Simulation summary

* ZrTe₂S₆ (C2/m), (001) in-plane biaxial strain of -3%: r2SCAN+D3(BJ) longest center-to-vertex distance in the Zr coordination polyhedron 2.580 angstrom, strain component in the direction normal to (001) 1.346 %